Conduction electrons in Bi2O2(TeO3) in Aem2 was studied in r2SCAN+SOC, where its Seebeck coefficient at 600 K (doping 1e+18 per cm³) equals -573 μV/K, its Seebeck coefficient at 600 K (doping 1e+19 per cm³) equals -375 μV/K, its Seebeck coefficient at 600 K (doping 1e+20 per cm³) equals -182 μV/K and its Seebeck coefficient at 600 K (doping 1e+21 per cm³) equals -18 μV/K. Within r2SCAN+rVV10, BaMgSe2 in Cmcm is found to have an electron mass (along a) of 0.33 m_e, an electron mass (along b) of 0.48 m_e and an electron mass (along c) of 0.72 m_e.